Simulation summary

We ran r²SCAN on CePuH<sub>4</sub> (space group P4/mmm) and found that its formation energy relative to the convex hull is 3 meV/atom, its cohesive energy is 3.41 eV per atom, its Fermi-level density of states is 0.18 per eV per atom, its bare electronic specific heat coefficient γ is 2.46 mJ/(mol K²) and its mass density is 8.02 g cm⁻³.
We ran r²SCAN on ZrTa<sub>2</sub>Mo (space group Immm) and found that its formation energy relative to the convex hull is 101 meV/atom, its cohesive energy is 6.83 eV per atom, its Fermi-level density of states is 0.96 per eV per atom, its bare electronic specific heat coefficient γ is 9.04 mJ/(mol K²), its mass density is 12.34 g cm⁻³ and its formation energy per atom including spin-orbit coupling is -0.019 eV per atom.
We ran r²SCAN on YAlGe (space group P-6m2) and found that its formation energy relative to the convex hull is 45 meV/atom, its cohesive energy is 4.54 eV per atom, its Fermi-level density of states is 0.16 per eV per atom, its bare electronic specific heat coefficient γ is 1.14 mJ/(mol K²) and its mass density is 5.04 g cm⁻³.
We ran r²SCAN on LaMg<sub>2</sub>Zn (space group Cmcm) and found that its formation energy relative to the convex hull is 37 meV/atom, its cohesive energy is 2.42 eV per atom, its Fermi-level density of states is 0.69 per eV per atom, its bare electronic specific heat coefficient γ is 6.56 mJ/(mol K²) and its mass density is 4.24 g cm⁻³.